DFT results

## Cu3Au-type ZnPt3
DFT-PBEsol results
volume of the conventional unit cell: 58.20 Å³
number of atoms in the cell: 4
volume per atom: 14.55 Å³

## rhombohedral Ge3Bi2Te6 (R3m)
rVV10 results
cell volume (hexagonal axes): 1069 Å³
number of atoms in the cell: 33

## cubic NbO2 (niobium dioxide) (Pa-3)
DFT-HSE06 results
unit cell volume: 127.1 Å³
number of formula units Z: 4

## orthorhombic SrAlGaPo4 (I222)
HISS results
volume of the unit cell: 501.3 Å³
number of formula units Z: 2

## Ga2AlPAs2 (I-4m2)
GFN1-xTB (tight binding) results
unit-cell volume: 272.0 Å³
number of formula units Z: 2

## hexagonal CsLaO2 (P6_3/mmc)
r2SCAN+rVV10 results
cell volume: 166.5 Å³
number of atoms in the cell: 8
volume per atom: 20.81 Å³

## rhombohedral MgZr2H6 (R-3m)
DFT-r2SCAN results
unit cell volume (hexagonal axes, Z = 3): 243.0 Å³

## rhombohedral Ga2Al3NP4 (R3m)
DFT-r2SCAN results
unit cell volume (hexagonal axes, Z = 3): 547.2 Å³

## Y3PdAg2In3 (P-62m)
DFT-r2SCAN results
unit cell volume: 204.1 Å³
number of atoms in the cell: 9
volume per atom: 22.68 Å³

## monoclinic SnP2S7 (C2)
DFT-r2SCAN results
volume of the conventional unit cell: 558.2 Å³
number of formula units Z: 2

## tetragonal LiSr2TcO6 (I4/m)
DFT-r2SCAN results
unit cell volume (20 atoms): 240.6 Å³

## rhombohedral PtNi2In4 (R-3m)
SevenNet-l3i5 (machine-learned potential) results
unit cell volume (hexagonal axes, Z = 3): 411.6 Å³
volume per atom: 19.60 Å³